Simulation summary

Within r²SCAN+rVV10, Cd (0001) on a TiN (001) substrate is found to have an ideal work of separation (W_sep) of 0.98 J m⁻², an interfacial work of adhesion (bounded above by 2γ of the metal) of 0.92 J m⁻², a Young's contact angle of 0 degrees and a metal–substrate distance of 2.90 Å. P6/mmm LaCu2(10-10) on C2/m CuAl(001) was studied in r²SCAN+rVV10, where its separation work equals 3.23 J m⁻², its minimum atom–atom distance between film and substrate equals 2.32 Å and its contact potential difference Φ(LaCu2) − Φ(CuAl) equals -0.386 eV. Within r²SCAN+rVV10, P2/c InTaO4(110) on Pnma YAlO3(100) is found to have a separation work of 1.65 J m⁻², a minimum atom–atom distance between film and substrate of 2.15 Å and an interface dipole Δ of 1.03 eV. hexagonal Si3N4 (10-10) grown on Ba2TiO4 (001) was studied in r²SCAN+rVV10, where its separation work equals 2.40 J m⁻², its minimum atom–atom distance between film and substrate equals 1.68 Å and its interface dipole Δ equals 4.00 eV. Within r²SCAN+rVV10, NiAl (110) grown on Ta3N5 (001) (remark: this method failed a lab check: work of separation) is found to have a separation work of 1.75 J m⁻². CoSn (10-10) grown on cubic TaN (100) was studied in r²SCAN+rVV10, where its separation work equals 2.19 J m⁻², its minimum atom–atom distance between film and substrate equals 1.87 Å and its contact potential difference Φ(CoSn) − Φ(TaN) equals 1.23 eV. Within r²SCAN+rVV10, RbNdSe2 (0001) grown on InP (111)B is found to have a separation work of 0.763 J m⁻², a minimum atom–atom distance between film and substrate of 2.85 Å and an interface dipole Δ of -3.48 eV. Within r²SCAN+rVV10, Ba2Bi2O5 (100) grown on LuNbO4 (110) is found to have a separation work of 0.920 J m⁻², a minimum atom–atom distance between film and substrate of 2.13 Å and an interface dipole Δ of -0.317 eV.